First-principles data

Crystal	Symmetry	Theory	Result
Cu₃VS₄(100) [P4̄3m] deposited on TiO₂(112) [I4₁/amd]	-	r2SCAN+rVV10	shortest interatomic distance across the interface 1.87 Å
C₁₂H₂₀N₁₄Ni	P1̄	r2SCAN+rVV10	local magnetic moment on Ni 1.60 Bohr magnetons